We ran r²SCAN, Reuss's bound at 300 K on BeO (space group P42/mnm) and found that its r2SCAN-calculated K_Reuss at 300 K is 202 GPa. As measured, BeO (P63mc) has a bulk modulus of 224.4 GPa (ground-state structure, not zinc-blende).